{"formula": "amorphous La49Hf23Zr16Sc12 oxide", "xc": "r²SCAN+rVV10", "remark": "a learned potential made the glass", "vibrational entropy at room temperature [k_B per atom]": 2.74, "zero-point energy per atom [meV atom⁻¹]": 58.5}
{"formula": "a-Fe-Zr-P (20 at.% Zr and 17 at.% P, balance Fe)", "xc": "r²SCAN", "remark": "a learned potential made the glass", "vibrational entropy at room temperature [k_B per atom]": 3.60, "zero-point energy per atom [meV atom⁻¹]": 37.0}
{"formula": "amorphous Fe64Ta20Si16", "xc": "r²SCAN", "remark": "a learned potential made the glass; some cells are partly ordered", "vibrational entropy at room temperature [k_B per atom]": 3.58, "zero-point energy per atom [meV atom⁻¹]": 38.0}
{"formula": "melt-quenched amorphous LaZrON (39.2 at.% La, 4.4 at.% Zr, 34.4 at.% O and 22 at.% N)", "xc": "r²SCAN+rVV10", "remark": "a learned potential made the glass", "vibrational entropy at room temperature [k_B per atom]": 3.30, "zero-point energy per atom [meV atom⁻¹]": 47.9}
{"formula": "melt-quenched amorphous Ge-Se-Te-Sn (29 at.% Se, 28 at.% Te and 11 at.% Sn, balance Ge)", "xc": "r²SCAN+rVV10", "remark": "a learned potential made the glass", "vibrational entropy at room temperature [k_B per atom]": 5.33, "zero-point energy per atom [meV atom⁻¹]": 22.5}
{"formula": "a-Ni-Ir-Ta (22 at.% Ir and 11 at.% Ta, balance Ni)", "xc": "r²SCAN", "remark": "a learned potential made the glass; some cells are partly ordered", "vibrational entropy at room temperature [k_B per atom]": 3.98, "zero-point energy per atom [meV atom⁻¹]": 32.6}
{"formula": "melt-quenched amorphous Te₂₆.₇O₆₀Li₁₃.₃", "xc": "r²SCAN+rVV10", "remark": "a learned potential made the glass", "vibrational entropy at room temperature [k_B per atom]": 2.78, "zero-point energy per atom [meV atom⁻¹]": 63.4}
{"formula": "amorphous Hf73Nb17La10 oxide", "xc": "r²SCAN+rVV10", "remark": "a learned potential made the glass", "vibrational entropy at room temperature [k_B per atom]": 2.49, "zero-point energy per atom [meV atom⁻¹]": 66.9}
{"formula": "amorphous Fe72Co18B10", "xc": "r²SCAN", "remark": "a learned potential made the glass", "vibrational entropy at room temperature [k_B per atom]": 3.28, "zero-point energy per atom [meV atom⁻¹]": 42.7}
{"formula": "amorphous Hf45Zr23Si18Al14 oxynitride with 23% N", "xc": "r²SCAN+rVV10", "remark": "a learned potential made the glass", "vibrational entropy at room temperature [k_B per atom]": 2.14, "zero-point energy per atom [meV atom⁻¹]": 77.8}
{"formula": "melt-quenched amorphous SiAlCaON (25.8 at.% Si, 9.9 at.% Al, 7.3 at.% Ca, 23.4 at.% O and 33.6 at.% N)", "xc": "r²SCAN+rVV10", "remark": "a learned potential made the glass", "vibrational entropy at room temperature [k_B per atom]": 1.54, "zero-point energy per atom [meV atom⁻¹]": 98.8}
{"formula": "amorphous Zr80La20 oxide", "xc": "r²SCAN+rVV10", "remark": "a learned potential made the glass", "vibrational entropy at room temperature [k_B per atom]": 2.43, "zero-point energy per atom [meV atom⁻¹]": 64.5}
{"formula": "amorphous Ge13Ga7Te80", "xc": "r²SCAN+rVV10", "remark": "a learned potential made the glass", "vibrational entropy at room temperature [k_B per atom]": 5.83, "zero-point energy per atom [meV atom⁻¹]": 19.1}
{"formula": "melt-quenched amorphous SiB₀.₀₉₉ (mass density 2.336 g cm⁻³)", "xc": "r²SCAN+rVV10", "remark": "a learned potential made the glass", "vibrational entropy at room temperature [k_B per atom]": 2.41, "zero-point energy per atom [meV atom⁻¹]": 61.5}
{"formula": "amorphous Zn42Sn27W18Si13 oxide", "xc": "r²SCAN+rVV10", "remark": "a learned potential made the glass", "vibrational entropy at room temperature [k_B per atom]": 2.49, "zero-point energy per atom [meV atom⁻¹]": 72.2}
{"formula": "melt-quenched amorphous Sb-S-Se-Ge (24 at.% S, 24 at.% Se and 23 at.% Ge, balance Sb)", "xc": "r²SCAN+rVV10", "remark": "a learned potential made the glass", "vibrational entropy at room temperature [k_B per atom]": 4.75, "zero-point energy per atom [meV atom⁻¹]": 28.6}